Computed values

crystal	symmetry	method	remark	result
La2Ni3	Cmce	r2SCAN	elastically unstable	stiffness matrix element C44 11.0 GPa; stiffness matrix element C55 35.0 GPa; stiffness matrix element C66 -4.6 GPa
MgV4O10	Pm	r²SCAN+U	-	stiffness matrix element C11 193 GPa; stiffness matrix element C12 64.2 GPa; stiffness matrix element C13 41.1 GPa; stiffness matrix element C22 267 GPa; stiffness matrix element C23 77.7 GPa; stiffness matrix element C33 93.4 GPa
La3B2N4	Immm	r2SCAN	-	stiffness matrix element C44 86.9 GPa; stiffness matrix element C55 60.3 GPa; stiffness matrix element C66 60.5 GPa
Ti6CuTe2	P-62m	r2SCAN	-	stiffness matrix element C11 221 GPa; stiffness matrix element C12 98.8 GPa; stiffness matrix element C13 74.5 GPa; stiffness matrix element C33 188 GPa; stiffness matrix element C44 65.3 GPa
Ta2V3Ga	R-3m	r2SCAN	-	stiffness matrix element C11 275 GPa; stiffness matrix element C12 165 GPa; stiffness matrix element C13 136 GPa; stiffness matrix element C33 359 GPa; stiffness matrix element C44 90.9 GPa; stiffness matrix element C14 8.3 GPa
PbNi3(P2O7)2	P21/c	r²SCAN+U	-	stiffness matrix element C44 59.3 GPa; stiffness matrix element C55 60.5 GPa; stiffness matrix element C66 59.0 GPa; stiffness matrix element C15 -4.9 GPa; stiffness matrix element C25 7.0 GPa; stiffness matrix element C35 7.3 GPa
Mg3Ag4Ga4	C2/m	r2SCAN	-	stiffness matrix element C44 16.3 GPa; stiffness matrix element C55 13.1 GPa; stiffness matrix element C66 37.9 GPa; stiffness matrix element C15 7.8 GPa; stiffness matrix element C25 2.7 GPa; stiffness matrix element C35 -4.5 GPa
Zr6N	P-31m	r2SCAN	-	stiffness matrix element C11 194 GPa; stiffness matrix element C12 75.4 GPa; stiffness matrix element C13 68.3 GPa; stiffness matrix element C33 196 GPa; stiffness matrix element C44 51.2 GPa; stiffness matrix element C15 3.3 GPa